DFT results

When free holes in Ca2Ni3O8 (space group No. 12) is calculated with r2SCAN+U with spin–orbit coupling (remark: The undoped crystal's own electrons and holes change the coefficient by 10 μV/K or more up to 10¹⁹ per cm³ at 900 K, and the second set's often at heavier doping and lower temperature too. Those values hang on the gap, and on giving electrons and holes the same relaxation time. HSE06 gives these bands a gap of 2.47 eV), the (PF/τ)_max (300 K) is 11 ×10¹⁰ W/(m K² s), the (PF/τ)_max (600 K) is 17 ×10¹⁰ W/(m K² s) and the (PF/τ)_max (900 K) is 19 ×10¹⁰ W/(m K² s).

We ran r²SCAN on AgRhAsO6 (space group No. 163) and found that its occupation n_4d per Ag atom is 9.4, its E_F-referenced center of mass of the occupied Ag 4d partial DOS is -2.96 eV, its occupation n_4d per Rh atom is 6.8, its E_F-referenced center of mass of the occupied Rh 4d partial DOS is -3.87 eV, its occupation n_4s per As atom is 0.7 and its E_F-referenced center of mass of the occupied As 4s partial DOS is -9.74 eV.

When Sr2Pd4Ge3Sb (space group P-4m2) is calculated with r²SCAN, the imaginary part of the dielectric constant due to interband transitions at 3 eV is 4.8 and the imaginary part of the dielectric constant due to interband transitions at 5 eV is 7.2.

When K3InNp2O9 (space group No. 164) is calculated with r2SCAN+U, the volume is 14.8 Å³ per atom.